Crystal, Space group, Theory, Result
Pd3Au2Sn2, R-3m, r²SCAN, "electrons per atom (filled shells, Sn 5p) 2.7; band centre from the Fermi level (filled shells, Sn 5p) -3.88 eV"
TiCuP, Pnma, r²SCAN, "electrons per atom (filled shells, Ti 3d) 3.1; band centre from the Fermi level (filled shells, Ti 3d) -2.37 eV; electrons per atom (filled shells, Cu 3d) 9.6; band centre from the Fermi level (filled shells, Cu 3d) -4.39 eV; electrons per atom (filled shells, P 3p) 4.0; band centre from the Fermi level (filled shells, P 3p) -5.24 eV"
Li2CdSnSe4, Pna2_1, r²SCAN+rVV10, "electrons per atom (filled shells, Cd 4d) 10; band centre from the valence band top (filled shells, Cd 4d) -7.55 eV; electrons per atom (filled shells, Sn 5s) 1.2; band centre from the valence band top (filled shells, Sn 5s) -7.56 eV; electrons per atom (filled shells, Sn 5p) 2.0; electrons per atom (filled shells, Se 4p) 4.9"
Cu2VTe3, C2/m, r²SCAN, "electrons per atom (filled shells, Cu 3d) 9.8; band centre from the Fermi level (filled shells, Cu 3d) -2.86 eV; electrons per atom (filled shells, V 3d) 3.9; band centre from the Fermi level (filled shells, V 3d) -1.50 eV; electrons per atom (filled shells, Te 5s) 1.8; band centre from the Fermi level (filled shells, Te 5s) -11.46 eV"
Sr2NiCuSn4, Amm2, r²SCAN, "electrons per atom (filled shells, Ni 3d) 9.0; band centre from the Fermi level (filled shells, Ni 3d) -1.69 eV; electrons per atom (filled shells, Cu 3d) 9.8; band centre from the Fermi level (filled shells, Cu 3d) -3.26 eV; electrons per atom (filled shells, Sn 5s) 1.5; band centre from the Fermi level (filled shells, Sn 5s) -7.43 eV"
LaOs4Sb12, Im-3, r²SCAN, "electrons per atom (filled shells, La 5d) 2.0; band centre from the Fermi level (filled shells, La 5d) -2.80 eV; electrons per atom (filled shells, La 4f) 0.3; band centre from the Fermi level (filled shells, La 4f) -0.95 eV; electrons per atom (filled shells, Os 5d) 7.3; band centre from the Fermi level (filled shells, Os 5d) -1.95 eV"
CaMgSn, P-62m, r²SCAN, "electrons per atom (filled shells, Sn 5s) 1.7; band centre from the Fermi level (filled shells, Sn 5s) -7.56 eV; electrons per atom (filled shells, Sn 5p) 4.5; band centre from the Fermi level (filled shells, Sn 5p) -2.08 eV"
Sc2CuGa9, P4/mmm, r²SCAN, "electrons per atom (filled shells, Ga 4p) 2.1; band centre from the Fermi level (filled shells, Ga 4p) -4.28 eV"
TiNb2Ga, P4/mmm, r²SCAN, "electrons per atom (filled shells, Ga 4p) 2.5; band centre from the Fermi level (filled shells, Ga 4p) -2.60 eV"
Cu6AuGe, P-6m2, r²SCAN, "electrons per atom (filled shells, Cu 3d) 9.8; band centre from the Fermi level (filled shells, Cu 3d) -3.11 eV; electrons per atom (filled shells, Au 5d) 9.7; band centre from the Fermi level (filled shells, Au 5d) -5.28 eV; electrons per atom (filled shells, Ge 4s) 1.6; band centre from the Fermi level (filled shells, Ge 4s) -8.97 eV"
C10H9Cl2N3O5, P-1, r²SCAN+rVV10, "electrons per atom (filled shells, N 2p) 3.4; band centre from the valence band top (filled shells, N 2p) -5.64 eV; electrons per atom (filled shells, Cl 3p) 5.0; band centre from the valence band top (filled shells, Cl 3p) -3.60 eV"
Fe3Pt12Ga, P4/mmm, r²SCAN, "electrons per atom (filled shells, Ga 4p) 2.2; band centre from the Fermi level (filled shells, Ga 4p) -5.02 eV"
Ni2Pt4Cu5, P2/m, r²SCAN, "electrons per atom (filled shells, Ni 3d) 8.7; band centre from the Fermi level (filled shells, Ni 3d) -2.16 eV; electrons per atom (filled shells, Pt 5d) 9.1; band centre from the Fermi level (filled shells, Pt 5d) -3.35 eV; electrons per atom (filled shells, Cu 3d) 9.8; band centre from the Fermi level (filled shells, Cu 3d) -2.54 eV"
La2Ni6Al, P-3m1, r²SCAN, "electrons per atom (filled shells, La 5d) 2.6; band centre from the Fermi level (filled shells, La 5d) -2.71 eV; electrons per atom (filled shells, La 4f) 0.3; band centre from the Fermi level (filled shells, La 4f) -1.72 eV; electrons per atom (filled shells, Ni 3d) 8.9; band centre from the Fermi level (filled shells, Ni 3d) -1.75 eV"
K3CeF8, Pm-3m, r²SCAN, "electrons per atom (filled shells, K 3p) 6.0; band centre from the Fermi level (filled shells, K 3p) -8.97 eV; electrons per atom (filled shells, Ce 5d) 1.1; band centre from the Fermi level (filled shells, Ce 5d) -2.12 eV; electrons per atom (filled shells, Ce 4f) 0.8; band centre from the Fermi level (filled shells, Ce 4f) -1.07 eV"
RbTlIrF6, P-31c, r²SCAN, "electrons per atom (filled shells, Rb 4p) 6.0; band centre from the valence band top (filled shells, Rb 4p) -9.44 eV; electrons per atom (filled shells, Tl 6s) 1.9; band centre from the valence band top (filled shells, Tl 6s) -3.49 eV; electrons per atom (filled shells, Tl 6p) 0.4; band centre from the valence band top (filled shells, Tl 6p) -4.74 eV"